| compound | symmetry | functional | result |
|---|---|---|---|
| CuZnP4O12 | C2/c | hybrid DFT (HSE06) | calculated band gap 4.37 eV |
| In₅Mg₂Ca | I4/mmm | DFT (r2SCAN) | states at the Fermi level per eV per atom of its element (Ca 3d) 0.35; states at the Fermi level per eV per atom of its element (In 5s) 0.10; states at the Fermi level per eV per atom of its element (In 5p) 0.36 |
| ZnCdSe₂ | Pmn2₁ | r²SCAN+rVV10 and r²SCAN | strongest infrared line 178 cm-1; strongest infrared line's intensity 152 km/mol; total infrared intensity 652 km/mol; highest polar longitudinal frequency 237 cm-1 |
| VFeKS₃ | P2₁/m | DFT (r2SCAN) | mean electron effective mass 5.30 electron masses |